First-principles data

Al5GaZn (P4/mmm, #123) by r²SCAN → elastic constant (C11) 99.5 GPa, elastic constant (C12) 88.0 GPa, elastic constant (C13) 54.6 GPa, elastic constant (C33) 107 GPa, elastic constant (C44) 22.1 GPa, elastic constant (C66) 38.2 GPa
Ru2HfB2 (I4/mmm, #139) by r2SCAN+rVV10 → formation energy -0.5 eV per atom